DFT results

When schafarzikite-type CoAs2O4 is calculated with r2SCAN+U, the volume of the conventional unit cell is 397.0 Å³ and the number of formula units Z is 4.
When rhombohedral Mg15PbB144N16 (R3m) is calculated with r2SCAN, the cell volume V (hexagonal axes, 528 atoms) is 4182 Å³ and the volume per atom is 7.920 Å³.
We ran r2SCAN on orthorhombic RbMnScS3 (Cmcm) and found that its volume of the conventional unit cell (Z = 4) is 580.8 Å³ and its volume per atom is 24.20 Å³.
We ran HSE06+D3(BJ) on monoclinic TaPt3Se8 (C2/m) and found that its conventional cell volume is 488.0 Å³ and its number of formula units Z is 2.
When monoclinic YTa3O6 (C2/m) is calculated with r2SCAN, the conventional cell volume (Z = 2) is 257.2 Å³.
We ran r2SCAN+U on monoclinic CsK2Mn3(P2O7)2Cl (P2/c) and found that its unit cell volume (Z = 2) is 765.5 Å³.
We ran r2SCAN+rVV10 on monoclinic AcCBr (C2/m) and found that its unit cell volume (12 atoms) is 329.0 Å³.
We ran MS0 on Al3CoNi (P3m1) and found that its unit-cell volume is 66.79 Å³ and its number of formula units Z is 1.